According to DFT-r2SCAN, MgGaAlO4 (space group P4122) (evaluated at temperature T = 600 K) has a third-order force as a percentage of the second-order force for classical thermal displacements of 19, a % of heat-carrying phonon scattering from 4ph processes of 4 and a coherence contribution to lattice thermal conductivity in percent of 8.
According to DFT-r2SCAN, MgInAlS4 (space group I-4) (evaluated at temperature T = 600 K) has a third-order force as a percentage of the second-order force for classical thermal displacements of 27, a % of heat-carrying phonon scattering from 4ph processes of 16 and a coherence contribution to lattice thermal conductivity in percent of 4.
At the r²SCAN+rVV10 level, CuBr2 (space group C2/m) (evaluated at temperature T = 300 K) shows a third-order force as a percentage of the second-order force for classical thermal displacements of 23, a % of heat-carrying phonon scattering from 4ph processes of 26 and a coherence contribution to lattice thermal conductivity in percent of 3.
At the DFT-r2SCAN level, WRu7 (space group P-6m2) (evaluated at temperature T = 300 K) shows a third-order force as a percentage of the second-order force for classical thermal displacements of 12, a % of heat-carrying phonon scattering from 4ph processes of 11 and a coherence contribution to lattice thermal conductivity in percent of 1.
According to DFT-r2SCAN, Cu2Sc2Ge4O13 (space group P21/m) (at 300 K) has a third-order force as a percentage of the second-order force for classical thermal displacements of 15, a % of heat-carrying phonon scattering from 4ph processes of 17 and a coherence contribution to lattice thermal conductivity in percent of 17.
According to r²SCAN+rVV10, Cs2SrCd2Te4 (space group C2/m) (evaluated at temperature T = 300 K) has a third-order force as a percentage of the second-order force for classical thermal displacements of 26, a % of heat-carrying phonon scattering from 4ph processes of 11 and a coherence contribution to lattice thermal conductivity in percent of 8.
At the DFT-r2SCAN level, CaMg3O4 (space group Pmmm) (at 300 K) shows a third-order force as a percentage of the second-order force for classical thermal displacements of 13, a % of heat-carrying phonon scattering from 4ph processes of 16 and a coherence contribution to lattice thermal conductivity in percent of 6.
According to DFT-r2SCAN, Sr2(SO3)(SO4) (space group Cm) (at 300 K) has a third-order force as a percentage of the second-order force for classical thermal displacements of 14.